DFT results

formula	space group	method	result
Mg2BeTa6O11	P3m1	HSE06 hybrid DFT	calculated energy gap 1.38 eV
Li4SeS	I41/amd	r2SCAN shifted to the HSE06 gap	lowest photon energy with direct absorption coefficient α_dir ≥ 1 μm⁻¹ 4.88 eV; calculated energy difference ΔE (absorption onset minus band gap) 0.86 eV; lowest photon energy with direct absorption coefficient α_dir ≥ 10 μm⁻¹ 5.44 eV; absorption coefficient at 589 nm from direct transitions 0.00 per μm; theoretical maximum power conversion efficiency of a 0.5 μm thick solar cell from direct absorption 0.0 %
La2AgSi	Amm2	r2SCAN meta-GGA	PDOS(E_F) of lanthanum 5d orbitals per eV per atom of La 0.86; PDOS(E_F) of lanthanum 4f orbitals per eV per atom of La 0.070; PDOS(E_F) of silver 4d orbitals per eV per atom of Ag 0.051; PDOS(E_F) of silicon 3p orbitals per eV per atom of Si 0.24
Cu2Mg3Cl8	C2/m	r2SCAN + SOC	spin-orbit-induced spin splitting in the valence band 0.00 meV; valence-band spin-splitting strength α_v 0.00 eV Å; energy separation of the spin-split conduction bands 0.00 meV; spin-splitting coefficient α_CB 0.00 eV Å